Compound; Symmetry; System; Method; Migration barrier for interstitial H along the easiest path, by HSE06 [eV]
orthorhombic perovskite CaMnO3; -; -; HSE06 (on a learned potential's structures, which DFT didn't relax again where its forces were small, with any size correction from that potential's own relaxations, and in HSE06's lattice); 0.412
rutile TiO2; P42/mnm; ion: H, by: interstitial, directions: 1; a search for hops corrected in HSE06 (with a learned potential, which alone relaxed some or all structures); 0.72